DFT results

Compound, Space group, Functional, Result
Y8PSe3S4, R-3m, r²SCAN, Im ε_inter at ħω = 0.5 eV 68; Im ε_inter at ħω = 0.75 eV 41; Im ε_inter at ħω = 1 eV 21; Im ε_inter at ħω = 1.25 eV 9.4; Im ε_inter at ħω = 1.5 eV 6.0; Im ε_inter at ħω = 2 eV 3.5
Ho₅Si₃B, "P6₃/mcm, hexagonal", r²SCAN, Im ε_inter at ħω = 3 eV 12; Im ε_inter at ħω = 5 eV 9.1
Y₆As₃TeSe₂, "C2/m, monoclinic", r²SCAN+rVV10, Im ε_inter at ħω = 3 eV 6.8; Im ε_inter at ħω = 5 eV 9.1
Sc4AgZnAl2, R-3m, r²SCAN, Im ε_inter at ħω = 0.5 eV 53; Im ε_inter at ħω = 0.75 eV 14; Im ε_inter at ħω = 1 eV 14; Im ε_inter at ħω = 1.25 eV 21; Im ε_inter at ħω = 1.5 eV 27; Im ε_inter at ħω = 2 eV 18
LaNiRhGa₂, "P4/nmm, tetragonal", r²SCAN, Im ε_inter at ħω = 0.5 eV 70; Im ε_inter at ħω = 0.75 eV 51; Im ε_inter at ħω = 1 eV 31; Im ε_inter at ħω = 1.25 eV 23; Im ε_inter at ħω = 1.5 eV 21; Im ε_inter at ħω = 2 eV 19
ScNi₅P₂, "Immm, orthorhombic", r²SCAN, Im ε_inter at ħω = 3 eV 12; Im ε_inter at ħω = 5 eV 6.3
Ag3Zn4Al2, C2/m, r²SCAN, Im ε_inter at ħω = 0.5 eV 105; Im ε_inter at ħω = 0.75 eV 68; Im ε_inter at ħω = 1 eV 44; Im ε_inter at ħω = 1.25 eV 30; Im ε_inter at ħω = 1.5 eV 22; Im ε_inter at ħω = 2 eV 17
YScRuIn, "P4mm, tetragonal", r²SCAN, Im ε_inter at ħω = 0.5 eV 37; Im ε_inter at ħω = 0.75 eV 14; Im ε_inter at ħω = 1 eV 21; Im ε_inter at ħω = 1.25 eV 31; Im ε_inter at ħω = 1.5 eV 28; Im ε_inter at ħω = 2 eV 19
LiBaRh₂As₂, "P-3m1, trigonal", r²SCAN, Im ε_inter at ħω = 0.5 eV 25; Im ε_inter at ħω = 0.75 eV 22; Im ε_inter at ħω = 1 eV 10; Im ε_inter at ħω = 1.25 eV 9.3; Im ε_inter at ħω = 1.5 eV 11; Im ε_inter at ħω = 2 eV 15
CuIBr, P21/c, r²SCAN+U+rVV10, Im ε_inter at ħω = 0.5 eV 21; Im ε_inter at ħω = 0.75 eV 9.3; Im ε_inter at ħω = 1 eV 5.2; Im ε_inter at ħω = 1.25 eV 3.4; Im ε_inter at ħω = 1.5 eV 2.4; Im ε_inter at ħω = 2 eV 1.4
Y₃RhIr₂ZnSn₂, "Amm2, orthorhombic", r²SCAN, Im ε_inter at ħω = 3 eV 15; Im ε_inter at ħω = 5 eV 8.9
Sc7SiS5, Cmcm, r²SCAN, Im ε_inter at ħω = 0.5 eV 77; Im ε_inter at ħω = 0.75 eV 38; Im ε_inter at ħω = 1 eV 24; Im ε_inter at ħω = 1.25 eV 18; Im ε_inter at ħω = 1.5 eV 15; Im ε_inter at ħω = 2 eV 7.0
LaPd₄In₃, "R-3m, rhombohedral", r²SCAN, Im ε_inter at ħω = 3 eV 8.5; Im ε_inter at ħω = 5 eV 5.4
Pd₂Au₆Al, "C2/m, monoclinic", r²SCAN, Im ε_inter at ħω = 0.5 eV 80; Im ε_inter at ħω = 0.75 eV 34; Im ε_inter at ħω = 1 eV 19; Im ε_inter at ħω = 1.25 eV 11; Im ε_inter at ħω = 1.5 eV 8.6; Im ε_inter at ħω = 2 eV 8.6
LiCu₂O₃, "Pmmn, orthorhombic", r²SCAN, Im ε_inter at ħω = 0.5 eV 6.7; Im ε_inter at ħω = 0.75 eV 8.6; Im ε_inter at ħω = 1 eV 1.0; Im ε_inter at ħω = 1.25 eV 1.7; Im ε_inter at ħω = 1.5 eV 5.0; Im ε_inter at ħω = 2 eV 8.7
Pt₂As, "C2/m, monoclinic", r²SCAN, Im ε_inter at ħω = 3 eV 17; Im ε_inter at ħω = 5 eV 9.4